First-principles data

* orthorhombic MnV2S3 [Immm, #71], neutral Mn-site vacancy: r²SCAN with the RPA's correction V_Mn formation energy (RPA-corrected) 0.89 eV